{"formula": "triclinic ordered LiSrBr₀.₅Cl₂.₅", "sg": "#1", "xc": "DFT-PBEsol", "incompressibility [GPa]": 19}
{"formula": "cubic Ba₄TeO₃", "sg": "#221", "xc": "PET-OMAD-S (machine-learned potential)", "incompressibility [GPa]": 47}
{"formula": "orthorhombic Sn₃O₄", "sg": "#55", "xc": "DFT-r2SCAN", "incompressibility [GPa]": 41}
{"formula": "Al2SeS2", "sg": "I41md", "xc": "DFT-r2SCAN", "incompressibility [GPa]": 33}
{"formula": "rhombohedral Pd₅Fe", "sg": "#155", "xc": "DFT-r2SCAN", "incompressibility [GPa]": 185}
{"formula": "tetragonal Ta₃Sr₂Fr₂O₁₀", "sg": "#139", "xc": "r2SCAN+rVV10", "incompressibility [GPa]": 85}
{"formula": "orthorhombic VTiZrN₄", "sg": "#36", "xc": "PET-OMat-S (machine-learned potential)", "incompressibility [GPa]": 186}
{"formula": "Ni3Cu2Ga", "sg": "Cmmm", "xc": "DFT-r2SCAN", "incompressibility [GPa]": 191}